Computed values

Ni2InAlO5 [C2/m] | r2SCAN+U | unit cell volume (36 atoms): 382.3 Å³